Simulation summary

When orthorhombic AlTi2HfN (Cmcm, No. 63) is calculated with r²SCAN, the electronic density of states near the Fermi level (within about 0.4 eV) is 0.514 states/eV per atom. When tetragonal PdNa2H4 (I4/mmm, No. 139) is calculated with HSE, the clamped-ion dielectric permittivity ε(∞) is 3.18, the refractive index is 1.78, the Δn is 0.062, the sub-bandgap reflectance is 0.079 and the electronic polarizability α_e is 9.10 Å³ per formula unit.